formula  space group  theory  remark  formation enthalpy [eV/atom]  lab value
MgGeN$_{2}$  I$\bar{4}$2d, #122  HSE  -  -0.6  -
HfNb15  Pm-3m  r²SCAN  -  0.0  -
In2Al2PSb3  Pmm2  PET-OMat-S (machine-learned potential)  -  -0.2  -
SrCoIn  Pnma, #62  HSE  -  0.3  -
NaMoRe$_{2}$O$_{6}$  P6$_{3}$/mcm, #193  r²SCAN  -  -1.5  -
Hg$_{3}$(AsO$_{4}$)$_{2}$  P2$_{1}$/c, #14  r²SCAN  -  -0.9  formation enthalpy = -1271 kJ/mol (298 K)
Pb$_{5}$Ga$_{3}$F$_{19}$  I4cm, #108  r²SCAN  -  -2.7  -
painite (CaAl$_{9}$ZrO$_{15}$(BO$_{3}$))  -  r²SCAN  -  -3.3  -
Rb$_{3}$Sr$_{2}$UO$_{6}$  C2/m, #12  r2SCAN+U  -  -2.8  -
MgBeSi$_{2}$P$_{4}$  I$\bar{4}$, #82  GGA-PBEsol  -  -0.3  -
K$_{2}$CuHgF$_{6}$  I4/m, #87  r²SCAN  -  -2.3  -
MgZrCo  Cmcm, #63  BEEF-vdW  doubtful: it includes the strain energy of another functional's geometry  -0.2  -
MgCdS2  P41212  HSE  -  -1.1  -
LiGaSe2  P-4m2  r²SCAN  -  -1.0  -
Mg2CdSe3  C2/c  r2SCAN+rVV10  -  -1.2  -
Pb6S2SeTe3  Pmmm  HSE  -  -0.5  -
YAlCu$_{2}$O$_{2}$Se$_{2}$  P4mm, #99  SCAN+rVV10  doubtful: it includes the strain energy of another functional's geometry  -1.7  -
BaLaThTe$_{3}$  P3m1, #156  r²SCAN  -  -1.7  -
La4CBi2  I4/mmm  r2SCAN+rVV10  -  -0.8  -
ordered Ge$_{0.2}$Si$_{0.8}$  Pnma, #62  HSE06+D3  -  0.0  -
IrSbP  P2$_{1}$/c, #14  GGA-PBEsol  -  -0.6  -
CaSn$_{2}$Se$_{4}$F$_{2}$  R$\bar{3}$m, #166  r²SCAN  -  -1.6  -
Na2Sc2MoO6  C2/m  r2SCAN+U  -  -2.8  -
HfFe$_{4}$Ag  F$\bar{4}$3m, #216  GGA-PBEsol  -  -0.1  -
RaAu$_{2}$(SO$_{4}$)$_{4}$  C2/m, #12  r²SCAN  -  -1.4  -
TlNiAsO$_{4}$  R$\bar{3}$, #148  r2SCAN+U  -  -1.4  -
LiBa$_{2}$Fe$_{2}$N$_{3}$  C2/c, #15  LDA  doubtful: it includes the strain energy of another functional's geometry  -0.9  -
Ag12Au3Ga  P4/mmm  r²SCAN  -  0.0  -
FeBeSi  I4mm, #107  r²SCAN  -  -0.3  -
perovskite YTiO$_{3}$  Pnma, #62  HSE  -  -3.4  -
Na$_{2}$FeAlO$_{4}$  P2$_{1}$, #4  r2SCAN+U  -  -2.3  -
Cs$_{3}$KPt$_{2}$H$_{4}$  P$\bar{4}$m2, #115  r²SCAN  -  -0.4  -